Simulation summary

tetragonal Cu4CrS4 (I-42m, tetragonal); DFT (r2SCAN); formation energy relative to the convex hull 73 meV per atom; cohesive energy per atom 3.85 eV/atom; density of states at the Fermi energy 0.24 per eV per atom; γ_bare 5.13 mJ/(mol K²); crystallographic density D_x 4.76 g cm⁻³
tetragonal Al2SiTe (I-42d, tetragonal); r²SCAN+rVV10; vib. entropy (50 K) 12.4 J/(mol K); vib. entropy (100 K) 37.2 J/(mol K); vib. entropy (200 K) 81.2 J/(mol K); vib. entropy (298 K) 114.0 J/(mol K); vib. entropy (600 K) 178.8 J/(mol K); vib. entropy (1000 K) 228.8 J/(mol K)
LaCuSb2 (P4/nmm); r²SCAN+rVV10; C_V,m at 50 K 47.6 J/(mol K); C_V,m at 100 K 80.0 J/(mol K); C_V,m at 200 K 94.0 J/(mol K); C_V,m at 298 K 97.2 J/(mol K); C_V,m at 600 K 99.2 J/(mol K); C_V,m at 1000 K 99.6 J/(mol K)
cubic ScRhCoIn (F-43m, cubic), (110) face, 4.4 Å slab; PBEsol+DMFT; γ 12.224 mJ/(mol K²)
RuIr2Co2, (0001) film, film thickness ~10 Å, plane indexed on the ordered lattice, Rh replacing the outermost Ir atoms; PBEsol+DMFT; γ 58.05 mJ/(mol K²)
MoNb (Fd-3m); DFT (PBEsol); α_V/3 (300 K) 5.569 ppm/K; thermodynamic Grüneisen parameter γ_th at 300 K 1.621; C_p at 300 K 47.66 J/(mol K); absolute entropy at 298.15 K 58.32 J/(mol K)
tetragonal ZrTaNbSb (I4/mmm, tetragonal); PBEsol+DMFT; γ 7.404 mJ/(mol K²)
Cu5Sn4 with silver occupying 7 out of 15 copper sites; DFT (r2SCAN); volume change on formation from the elements -1.99 %; enthalpy of formation from the elements 0.0131 eV/atom; energy above the convex hull of competing phases 0.049 eV/atom
tetragonal Ni3Cu (P4/mmm, tetragonal); DFT (r2SCAN); vib. entropy (50 K) 4.8 J/(mol K); vib. entropy (100 K) 26.8 J/(mol K); vib. entropy (200 K) 74.4 J/(mol K); vib. entropy (298 K) 109.6 J/(mol K); vib. entropy (600 K) 176.4 J/(mol K); vib. entropy (1000 K) 226.4 J/(mol K)
tetragonal LaMn2Ge2 (I4/mmm, tetragonal); DFT (r2SCAN); mass density at 300 K 6.55 g cm⁻³; bulk modulus K_0 in the static approximation 78 GPa; B(0 K) 77 GPa; B(300 K) 75 GPa; constant-pressure heat capacity at 300 K 122.0 J/(mol K); mass-specific heat capacity at 300 K 0.310 J/g·K
orthorhombic UFeSi (Pnma, orthorhombic); DFT (r2SCAN); formation energy relative to the convex hull 0.0 meV per atom; cohesive energy per atom 5.29 eV/atom; density of states at the Fermi energy 0.74 per eV per atom; γ_bare 5.25 mJ/(mol K²); crystallographic density D_x 10.77 g cm⁻³; energy of formation including the spin-orbit interaction -0.385 eV/atom
a-Co83Nb6Ta6Zr5; DFT (r2SCAN) (remark: a learned potential made the glass); phonon contribution to the entropy at 300 K 3.76 k_B per atom; zero-point energy (ZPE) 34.1 meV per atom